With DFT (PBEsol), we obtain for In1 Pb1 Si1 (space group P6_3/mmc, No. 194) a unit-cell volume (6 atoms) of 142.9 Å³.
Calculations on Ca1 S1 Se3 Sn3 (space group Pm-3m, No. 221) with r2SCAN meta-GGA yield a unit-cell volume of 211.0 Å³ and a number of atoms in the cell of 8.
Calculations on BiSeCl (space group Cmc21) with PET-MAD-S 1.6+D3(BJ) (machine-learned potential) yield a unit-cell volume of 354.1 Å³, a number of atoms in the cell of 12 and a volume per atom of 29.51 Å³.
Calculations on C3 Nb2 Ta1 Ti1 (space group R3m, No. 160) with r2SCAN meta-GGA yield a unit-cell volume (hexagonal axes) of 254.8 Å³ and a number of atoms in the cell of 21.
With r2SCAN meta-GGA, we obtain for Ca3 Pt8 Sr1 (space group R3m, No. 160) a unit-cell volume (hexagonal axes) of 683.6 Å³ and a number of atoms in the cell of 36.
With HSE06 hybrid DFT, we obtain for Ca2Ni4AgAs3 (space group P-4m2) a unit-cell volume (10 atoms) of 164.6 Å³ and a volume per atom of 16.46 Å³.
With revPBE, we obtain for Pd (space group Fm-3m) a unit-cell volume of 62.58 Å³ and a number of atoms in the cell of 4.
With r2SCAN+U, we obtain for BaNi7Al4Ti2O18 (space group P-1) a unit-cell volume of 324.2 Å³ and a number of atoms in the cell of 32.